Calculated properties

Task: estimate the r2SCAN+U result for magnesium aluminum chromium oxide (Mg₁₄AlCrO₁₆) in Pmmm, orthorhombic.
Answer: separation of the two highest valence bands in the VBM spin channel 1.03 eV

Task: estimate the r2SCAN+U result for BaCaVF6 in P-31c.
Answer: separation of the two highest valence bands in the VBM spin channel 0.00 eV

Task: estimate the r2SCAN+rVV10 result for PbIn2NpBr8 in P2/m.
Answer: separation of the two highest valence bands in the VBM spin channel 0.15 eV

Q: What does r2SCAN+rVV10 give for Cl₂F₃Os in P-1, triclinic?
A: The separation of the two highest valence bands in the VBM spin channel is 0.04 eV.

Q: What does r2SCAN give for Cs4Pa3UO12 in Im-3m?
A: The separation of the two highest valence bands in the VBM spin channel is 1.40 eV and the magnitude of the VBM offset between spin channels is 1.38 eV.

Task: estimate the r2SCAN+U result for Sr2Ni(SeO3)2Cl2 in P21/c.
Answer: separation of the two highest valence bands in the VBM spin channel 0.00 eV

Task: estimate the r2SCAN+rVV10 result for thallium silver uranium selenide (Tl₂AgUSe₄) in P2/m, monoclinic.
Answer: separation of the two highest valence bands in the VBM spin channel 0.28 eV

Q: What does r2SCAN+U give for barium manganese carbonate (BaMn(CO₃)₂) in R-3, rhombohedral?
A: The separation of the two highest valence bands in the VBM spin channel is 0.18 eV.

Q: What does r2SCAN+U give for LaNiO₆RaRu in I-4, tetragonal?
A: The separation of the two highest valence bands in the VBM spin channel is 0.02 eV.

Task: estimate the r2SCAN+rVV10 result for Cl₈Ge₂PuRb in P-1, triclinic.
Answer: separation of the two highest valence bands in the VBM spin channel 0.19 eV and magnitude of the VBM offset between spin channels 1.35 eV

Task: estimate the r2SCAN+U result for actinium cobalt fluoride (AcCoF₆) in C2/m, monoclinic.
Answer: separation of the two highest valence bands in the VBM spin channel 0.00 eV

Task: estimate the r2SCAN+U result for calcium manganate (CaMnO₃) in Cmcm, orthorhombic.
Answer: separation of the two highest valence bands in the VBM spin channel 0.00 eV

Task: estimate the r2SCAN+U result for gallium aluminum vanadium oxide (Ga₂AlVO₆) in C2/c, monoclinic.
Answer: separation of the two highest valence bands in the VBM spin channel 0.13 eV

Task: estimate the r2SCAN+rVV10 result for C₂₀H₂₆CuN₄O₈ in P-1, triclinic.
Answer: separation of the two highest valence bands in the VBM spin channel 0.06 eV

Q: What does r2SCAN+U+rVV10 give for copper cobalt fluoride (Cu₂CoF₈) in P-1, triclinic?
A: The separation of the two highest valence bands in the VBM spin channel is 1.11 eV.

Q: What does r2SCAN+U give for FeLiO₄Si in Pc, monoclinic?
A: The separation of the two highest valence bands in the VBM spin channel is 0.00 eV.

Q: What does r2SCAN+U give for magnesium niobium vanadium oxide (Mg₃₀NbVO₃₂) in P4/mmm, tetragonal?
A: The separation of the two highest valence bands in the VBM spin channel is 0.00 eV and the magnitude of the VBM offset between spin channels is 1.01 eV.

Task: estimate the r2SCAN result for FeGeOTe in P2₁2₁2₁, orthorhombic.
Answer: separation of the two highest valence bands in the VBM spin channel 0.00 eV

Q: What does r2SCAN+U give for calcium iron tantalum oxide (Ca₂FeTaO₆) in P2₁/m, monoclinic?
A: The separation of the two highest valence bands in the VBM spin channel is 0.00 eV.

Q: What does r2SCAN+U give for strontium hafnium vanadium oxide (Sr₃Hf₂VO₉) in C2/m, monoclinic?
A: The separation of the two highest valence bands in the VBM spin channel is 1.10 eV.

Q: What does r2SCAN give for MnS₁₄Si₂Y₆ in P3, trigonal?
A: The separation of the two highest valence bands in the VBM spin channel is 0.01 eV.

Task: estimate the r2SCAN+rVV10 result for PdPaF6 in P-1.
Answer: separation of the two highest valence bands in the VBM spin channel 0.43 eV and magnitude of the VBM offset between spin channels 0.50 eV

Q: What does r2SCAN+U give for Pb3Fe2(PO4)4 in P21/c?
A: The separation of the two highest valence bands in the VBM spin channel is 0.00 eV.

Q: What does r2SCAN give for cadmium palladium neptunium oxide (CdPdNpO₆) in P-31c, trigonal?
A: The separation of the two highest valence bands in the VBM spin channel is 0.00 eV.